Formula	Space group	Case	Functional	Result
orthorhombic RhY<sub>7</sub>S<sub>5</sub>	Cmcm, orthorhombic	-	DFT (r2SCAN)	resistivity times mean free path along worst axis 77.9 ×10⁻¹⁶ Ω m²
triclinic AuY<sub>3</sub>S<sub>6</sub>	P-1, triclinic	at 600 K	DFT (r2SCAN)	median free path (heat carriers) 24 nm; median speed (heat carriers) 2.3 km/s; median lifetime (heat carriers) 8.6 ps